Computed values

At the r2SCAN+D3(BJ) level, silicon tetrafluoride (space group I-43m) (under 8 GPa pressure) (remark: doubtful) shows a volume change of -23.87 %.